DFT results

Task: estimate the rSCAN result for RuRh3 (Pm-3m) (remark: doubtful: it includes the strain energy of another functional's geometry).
Answer: mixing energy relative to Rh and Ru in the Fm-3m structure 9.402 meV/atom